| Formula | Space group | Method | Result |
|---|---|---|---|
| hexagonal LaPtTl | No. 189 | DFT (r2SCAN) | lanthanum 5d density of states at the Fermi energy per eV per lanthanum atom 0.81; lanthanum 4f density of states at the Fermi energy per eV per lanthanum atom 0.12; platinum 5d density of states at the Fermi energy per eV per platinum atom 0.18; thallium 6s density of states at the Fermi energy per eV per thallium atom 0.034; thallium 6p density of states at the Fermi energy per eV per thallium atom 0.72 |
| tetragonal YbHfRh2 | No. 123 | DFT (r2SCAN) | ytterbium 5d density of states at the Fermi energy per eV per ytterbium atom 0.28; ytterbium 4f density of states at the Fermi energy per eV per ytterbium atom 3.53; hafnium 5d density of states at the Fermi energy per eV per hafnium atom 0.34; rhodium 4d density of states at the Fermi energy per eV per rhodium atom 0.37 |
| SrPdCuGa2 | I-4m2 | DFT (r2SCAN) | strontium 4d density of states at the Fermi energy per eV per strontium atom 0.35; palladium 4d density of states at the Fermi energy per eV per palladium atom 0.22; copper 3d density of states at the Fermi energy per eV per copper atom 0.11; gallium 4s density of states at the Fermi energy per eV per gallium atom 0.063; gallium 4p density of states at the Fermi energy per eV per gallium atom 0.49 |
| Co2Pd9Au | P4/mmm | DFT (r2SCAN) | cobalt 3d density of states at the Fermi energy per eV per cobalt atom 0.85; palladium 4d density of states at the Fermi energy per eV per palladium atom 0.88; gold 5d density of states at the Fermi energy per eV per gold atom 0.23 |
| orthorhombic SrLaIn | No. 62 | DFT (r2SCAN) | strontium 4d density of states at the Fermi energy per eV per strontium atom 0.061; lanthanum 5d density of states at the Fermi energy per eV per lanthanum atom 0.13; lanthanum 4f density of states at the Fermi energy per eV per lanthanum atom 0.013; indium 5s density of states at the Fermi energy per eV per indium atom 0.002; indium 5p density of states at the Fermi energy per eV per indium atom 0.063 |
| SrNi2Al9 | P6/mmm | DFT (r2SCAN) | strontium 4d density of states at the Fermi energy per eV per strontium atom 0.42; nickel 3d density of states at the Fermi energy per eV per nickel atom 0.30; aluminum 3p density of states at the Fermi energy per eV per aluminum atom 0.16 |
| tetragonal Fe2As | No. 129 | DFT (r2SCAN) | iron 3d density of states at the Fermi energy per eV per iron atom 0.47; arsenic 4s density of states at the Fermi energy per eV per arsenic atom 0.022; arsenic 4p density of states at the Fermi energy per eV per arsenic atom 0.28 |
| orthorhombic Y4NiAu3 | No. 25 | DFT (r2SCAN) | yttrium 4d density of states at the Fermi energy per eV per yttrium atom 0.84; nickel 3d density of states at the Fermi energy per eV per nickel atom 0.23; gold 5d density of states at the Fermi energy per eV per gold atom 0.043 |
| tetragonal Ba2RhPt3Sn4 | No. 115 | DFT (r2SCAN) | barium 5d density of states at the Fermi energy per eV per barium atom 0.49; rhodium 4d density of states at the Fermi energy per eV per rhodium atom 0.81; platinum 5d density of states at the Fermi energy per eV per platinum atom 0.29; tin 5s density of states at the Fermi energy per eV per tin atom 0.050; tin 5p density of states at the Fermi energy per eV per tin atom 0.51 |
| Nb2RuSi2 | P4/mbm | DFT (r2SCAN) | niobium 4d density of states at the Fermi energy per eV per niobium atom 0.35; ruthenium 4d density of states at the Fermi energy per eV per ruthenium atom 0.12; silicon 3p density of states at the Fermi energy per eV per silicon atom 0.019 |
| tetragonal CaLa2InO | No. 123 | r2SCAN+rVV10 | calcium 3d density of states at the Fermi energy per eV per calcium atom 0.41; lanthanum 5d density of states at the Fermi energy per eV per lanthanum atom 0.80; lanthanum 4f density of states at the Fermi energy per eV per lanthanum atom 0.081; indium 5s density of states at the Fermi energy per eV per indium atom 0.002; indium 5p density of states at the Fermi energy per eV per indium atom 0.054; oxygen 2p density of states at the Fermi energy per eV per oxygen atom 0.028 |
| monoclinic Sc3Bi2Se | No. 12 | r2SCAN+rVV10 | scandium 3d density of states at the Fermi energy per eV per scandium atom 0.72; bismuth 6s density of states at the Fermi energy per eV per bismuth atom 0.004; bismuth 6p density of states at the Fermi energy per eV per bismuth atom 0.097; selenium 4p density of states at the Fermi energy per eV per selenium atom 0.040 |
| Cu2AlSeS2 | Cc | DFT (r2SCAN) | copper 3d density of states at the Fermi energy per eV per copper atom 0.73; aluminum 3p density of states at the Fermi energy per eV per aluminum atom 0.046; selenium 4p density of states at the Fermi energy per eV per selenium atom 0.35; sulfur 3p density of states at the Fermi energy per eV per sulfur atom 0.65 |
| monoclinic Sr3Au4Zn2 | No. 12 | DFT (r2SCAN) | strontium 4d density of states at the Fermi energy per eV per strontium atom 0.53; gold 5d density of states at the Fermi energy per eV per gold atom 0.046; zinc 3d density of states at the Fermi energy per eV per zinc atom 0.005 |
| cubic SrTl | No. 221 | DFT (r2SCAN) | strontium 4d density of states at the Fermi energy per eV per strontium atom 0.35; thallium 6s density of states at the Fermi energy per eV per thallium atom 0.044; thallium 6p density of states at the Fermi energy per eV per thallium atom 0.60 |
| orthorhombic CaIn5Bi2 | No. 55 | r2SCAN+rVV10 | calcium 3d density of states at the Fermi energy per eV per calcium atom 0.26; indium 5s density of states at the Fermi energy per eV per indium atom 0.091; indium 5p density of states at the Fermi energy per eV per indium atom 0.22; bismuth 6s density of states at the Fermi energy per eV per bismuth atom 0.036; bismuth 6p density of states at the Fermi energy per eV per bismuth atom 0.36 |
| tetragonal Ag2NiF6 | No. 136 | r2SCAN+U | silver 4d density of states at the Fermi energy per eV per silver atom 0.12; nickel 3d density of states at the Fermi energy per eV per nickel atom 0.026; fluorine 2p density of states at the Fermi energy per eV per fluorine atom 0.032 |
| tetragonal LaY3Co8P8 | No. 123 | DFT (r2SCAN) | lanthanum 5d density of states at the Fermi energy per eV per lanthanum atom 0.42; lanthanum 4f density of states at the Fermi energy per eV per lanthanum atom 0.11; yttrium 4d density of states at the Fermi energy per eV per yttrium atom 0.31; cobalt 3d density of states at the Fermi energy per eV per cobalt atom 0.46; phosphorus 3p density of states at the Fermi energy per eV per phosphorus atom 0.17 |
| orthorhombic LaPtSn3 | No. 65 | DFT (r2SCAN) | lanthanum 5d density of states at the Fermi energy per eV per lanthanum atom 0.46; lanthanum 4f density of states at the Fermi energy per eV per lanthanum atom 0.077; platinum 5d density of states at the Fermi energy per eV per platinum atom 0.14; tin 5s density of states at the Fermi energy per eV per tin atom 0.034; tin 5p density of states at the Fermi energy per eV per tin atom 0.16 |
| V6Rh5Pt | Immm | DFT (r2SCAN) | vanadium 3d density of states at the Fermi energy per eV per vanadium atom 1.04; rhodium 4d density of states at the Fermi energy per eV per rhodium atom 0.34; platinum 5d density of states at the Fermi energy per eV per platinum atom 0.23 |
| hexagonal Y3CuGa3Si2 | No. 189 | DFT (r2SCAN) | yttrium 4d density of states at the Fermi energy per eV per yttrium atom 0.52; copper 3d density of states at the Fermi energy per eV per copper atom 0.14; gallium 4s density of states at the Fermi energy per eV per gallium atom 0.067; gallium 4p density of states at the Fermi energy per eV per gallium atom 0.19; silicon 3p density of states at the Fermi energy per eV per silicon atom 0.24 |
| tetragonal YBiTe | No. 129 | r2SCAN+rVV10 | yttrium 4d density of states at the Fermi energy per eV per yttrium atom 0.083; bismuth 6s density of states at the Fermi energy per eV per bismuth atom 0.012; bismuth 6p density of states at the Fermi energy per eV per bismuth atom 0.18; tellurium 5s density of states at the Fermi energy per eV per tellurium atom 0.001; tellurium 5p density of states at the Fermi energy per eV per tellurium atom 0.074 |
| monoclinic Mg8Ni2In | No. 12 | DFT (r2SCAN) | nickel 3d density of states at the Fermi energy per eV per nickel atom 0.42; indium 5s density of states at the Fermi energy per eV per indium atom 0.055; indium 5p density of states at the Fermi energy per eV per indium atom 0.55 |
| tetragonal ZnGa8 | No. 139 | DFT (r2SCAN) | zinc 3d density of states at the Fermi energy per eV per zinc atom 0.011; gallium 4s density of states at the Fermi energy per eV per gallium atom 0.13; gallium 4p density of states at the Fermi energy per eV per gallium atom 0.23 |
| monoclinic CoTi2Se4 | No. 12 | DFT (r2SCAN) | cobalt 3d density of states at the Fermi energy per eV per cobalt atom 0.32; titanium 3d density of states at the Fermi energy per eV per titanium atom 1.15; selenium 4p density of states at the Fermi energy per eV per selenium atom 0.11 |
| cubic La4SeS3 | No. 221 | r2SCAN+rVV10 | lanthanum 5d density of states at the Fermi energy per eV per lanthanum atom 0.83; lanthanum 4f density of states at the Fermi energy per eV per lanthanum atom 0.21; selenium 4p density of states at the Fermi energy per eV per selenium atom 0.063; sulfur 3p density of states at the Fermi energy per eV per sulfur atom 0.063 |
| hexagonal Cu6InGe | No. 187 | DFT (r2SCAN) | copper 3d density of states at the Fermi energy per eV per copper atom 0.11; indium 5s density of states at the Fermi energy per eV per indium atom 0.080; indium 5p density of states at the Fermi energy per eV per indium atom 0.52; germanium 4s density of states at the Fermi energy per eV per germanium atom 0.081; germanium 4p density of states at the Fermi energy per eV per germanium atom 0.45 |
| orthorhombic Nb2Au2Al | No. 65 | DFT (r2SCAN) | niobium 4d density of states at the Fermi energy per eV per niobium atom 1.14; gold 5d density of states at the Fermi energy per eV per gold atom 0.17; aluminum 3p density of states at the Fermi energy per eV per aluminum atom 0.36 |
| Ca3CuGa3Ge2 | P-62m | DFT (r2SCAN) | calcium 3d density of states at the Fermi energy per eV per calcium atom 0.14; copper 3d density of states at the Fermi energy per eV per copper atom 0.066; gallium 4s density of states at the Fermi energy per eV per gallium atom 0.061; gallium 4p density of states at the Fermi energy per eV per gallium atom 0.17; germanium 4s density of states at the Fermi energy per eV per germanium atom 0.023; germanium 4p density of states at the Fermi energy per eV per germanium atom 0.20 |
| orthorhombic Fe5Co6Al | No. 71 | DFT (r2SCAN) | iron 3d density of states at the Fermi energy per eV per iron atom 0.13; cobalt 3d density of states at the Fermi energy per eV per cobalt atom 0.087; aluminum 3p density of states at the Fermi energy per eV per aluminum atom 0.22 |
| tetragonal Sc2ZrRh5Si2 | No. 127 | DFT (r2SCAN) | scandium 3d density of states at the Fermi energy per eV per scandium atom 0.36; zirconium 4d density of states at the Fermi energy per eV per zirconium atom 0.27; rhodium 4d density of states at the Fermi energy per eV per rhodium atom 0.24; silicon 3p density of states at the Fermi energy per eV per silicon atom 0.19 |
| tetragonal ThPb | No. 141 | DFT (r2SCAN) | thorium 6d density of states at the Fermi energy per eV per thorium atom 0.95; thorium 5f density of states at the Fermi energy per eV per thorium atom 0.40; lead 6s density of states at the Fermi energy per eV per lead atom 0.024; lead 6p density of states at the Fermi energy per eV per lead atom 0.24 |